r2SCAN+rVV10 predicts that HfMoSi (Pnma) has a ρ_calc of 10.25 g/cc, an energy above the lowest-energy combination of other phases of -62 meV per atom, a cohesive energy Ec of 6.59 eV atom⁻¹ and a N(EF) of 0.39 per eV per atom.
MACE-MPA-0 (machine-learned potential) predicts that Ti2TaNb3 (P3m1) has an elastic stiffness constant C44 of 29.76 GPa, a VRH Poisson's ratio of 0.411, a polycrystalline longitudinal elastic wave velocity vl of 4.571 km s⁻¹, a speed of sound (shear waves, polycrystal) of 1.775 km s⁻¹ and a θD from elastic constants of 229.1 K.
GGA-PBEsol gives Re substituting for Tc in Ag2TcI6 (R-3) (1 in 4) an electronic density of states near the Fermi level (within about 0.4 eV) of 0.855 states/eV per atom and a largest local magnetic moment (spin contribution) of 0.001 μB.
r2SCAN+U gives Nd4V5Si4O22 (P-1) a spin splitting between the valence band edges of 2.35 eV and an E_CBM(opposite spin) − E_CBM of 0.75 eV.
vdW-DF2 gives filled skutterudite LaOs4Sb12 a magnetic moment per atom of 0.00 μB/atom.
r2SCAN+rVV10 predicts that amorphous Si71P29 oxide (remark: a learned potential made the glass) has a high-frequency dielectric constant of 2.20 and a static relative permittivity of 4.11.
GGA-PBEsol gives Pb2NbIrO6 (Fm-3m) (remark: doubtful) an average high-frequency dielectric constant of 10.54 and a directionally averaged long-wavelength refractive index of 3.247.
r²SCAN gives 70.2SiO2-17B2O3-12.9SrO glass (mol%) (remark: a learned potential made the glass) a static relative permittivity of 4.871.
r²SCAN gives Y6Pt13Ga4(211) surface (Im-3m) (terminated by a half layer of Ga over Y) a vacuum work function of 3.40 eV.
r²SCAN gives ZrTi2Co2 (I4/mmm) (remark: metallic, and in good metals electrons carry most of the heat) a B/G of 3.23, a speed of longitudinal sound waves of 5.82 km s⁻¹, a speed of sound (transverse waves) of 2.73 km s⁻¹, a vm of 3.07 km s⁻¹, a Debye temperature (ΘD) of 365 K and a κL,min of 1.0 W/m·K.
r2SCAN+rVV10 predicts that La6GeP2Se3 (C2/m) has a N_5d(EF) of La in states/(eV·La atom) of 0.50, a N_4f(EF) of La in states/(eV·La atom) of 0.073, a N_4s(EF) of Ge in states/(eV·Ge atom) of 0.001, a N_4p(EF) of Ge in states/(eV·Ge atom) of 0.16, a N_3p(EF) of P in states/(eV·P atom) of 0.056 and a N_4p(EF) of Se in states/(eV·Se atom) of 0.056.
r2SCAN+U gives Ca3Fe2Mo2O12 (P1) an energy above the hull (EAH) of 101 meV per atom and a ρ_calc of 4.56 g/cc.